Calculated properties

ReMnSr₂Si₂ (space group No. 115) by r²SCAN => unit cell volume 151.1 Å³, number of atoms in the cell 6, volume per atom 25.18 Å³
LaCa₂Si₆ (space group No. 191) by r²SCAN => unit cell volume (Z = 1) 188.4 Å³
CdSbO₂Cl (space group No. 11) by GGA-PBEsol => unit cell volume (Z = 2) 177.5 Å³
AgNb₈ (space group No. 139) by HSE06 => unit cell volume 321.0 Å³, number of formula units Z 2, volume per atom 17.84 Å³
InNiMg (space group No. 107) by WC => unit cell volume (Z = 2) 99.20 Å³, volume per atom 16.53 Å³
Zn₄Hg₂Se₅Te (space group No. 156) by r²SCAN => unit cell volume 310.2 Å³, number of formula units Z 1
RbCaH3 (space group Pm-3m) by r²SCAN => unit cell volume (Z = 1) 92.00 Å³
IrGa2 (space group P-62m) by GGA-PBEsol => unit cell volume 132.2 Å³, number of atoms in the cell 9
Al₆Ba₅ (space group No. 187) by SCAN+rVV10 => unit cell volume 351.9 Å³, number of formula units Z 1
In₄NP₂As (space group No. 160) by PET-OMat-S (machine-learned potential) => unit cell volume (hexagonal axes) 587.4 Å³, number of formula units Z 3, volume per atom 24.48 Å³
Al₂GaP₃ (space group No. 119) by MS2 => unit cell volume (12 atoms) 247.0 Å³
Magnéli phase Ti6O11 (space group P-1) by r2SCAN+U => unit cell volume 362.4 Å³, number of atoms in the cell 34, volume per atom 10.66 Å³
Sn₄Ni₄Co₃ (space group No. 156) by LDA => unit cell volume 150.0 Å³, number of formula units Z 1
InTi₃ (space group No. 139) by r²SCAN => unit cell volume 146.0 Å³, number of formula units Z 2
NiAs-type ScTe (space group P63/mmc) by GGA-PBEsol => unit cell volume 98.41 Å³, number of formula units Z 2
MgK₃Br₅ (space group No. 140) by r2SCAN+rVV10 => unit cell volume 1142 Å³, number of formula units Z 4, volume per atom 31.72 Å³
AlBAs₂ (space group No. 51) by rev-vdW-DF2 => unit cell volume 172.6 Å³, number of formula units Z 2
Hf3Si2O10 (space group R-3m) by r²SCAN => unit cell volume (hexagonal axes) 429.1 Å³, number of formula units Z 3
In₂MnSr (space group No. 139) by LDA (remark: not the ground state) => unit cell volume (16 atoms) 393.0 Å³, volume per atom 24.56 Å³
HfZrPb₂O₆ (space group No. 25) by GGA-PBEsol => unit cell volume 142.1 Å³, number of formula units Z 1
GaAu (space group No. 11) by GGA-PBEsol => unit cell volume (4 atoms) 68.54 Å³
Fr2MgSe2 (space group Ibam) by r2SCAN+rVV10 => unit cell volume 762.0 Å³, number of atoms in the cell 20, volume per atom 38.10 Å³
spinel Cu₂GeO₄ by HSE06 => unit cell volume 305.5 Å³, number of atoms in the cell 28, volume per atom 10.91 Å³
BaLaInO4 (space group I4mm) by r²SCAN => unit cell volume (Z = 2) 225.1 Å³
AgCu₄Ce (space group No. 216) by r²SCAN => unit cell volume 370.3 Å³, number of formula units Z 4
Tl₂KBr₃ (space group No. 71) by PET-OMat-S (machine-learned potential) => unit cell volume (12 atoms) 462.2 Å³, volume per atom 38.52 Å³
AlNbC₂ (space group No. 156) by PET-OMat-S (machine-learned potential) (remark: doubtful) => unit cell volume 50.02 Å³, number of atoms in the cell 4
Sn₃CaSe₄ (space group No. 65) by PET-OMat-S (machine-learned potential) => unit cell volume 445.1 Å³, number of formula units Z 2
Ta₂Ba₃Se₉ (space group No. 14) by rVV10 => unit cell volume 1646 Å³, number of formula units Z 4
In₂W₂PC (space group No. 38) by LDA => unit cell volume (12 atoms) 196.0 Å³, volume per atom 16.33 Å³
GaNa₃I₄ (space group No. 139) by PET-OMat-S (machine-learned potential) => unit cell volume 568.3 Å³, number of atoms in the cell 16, volume per atom 35.52 Å³
SnCoLi (space group No. 216) by GGA-PBE => unit cell volume (Z = 4) 209.3 Å³, volume per atom 17.44 Å³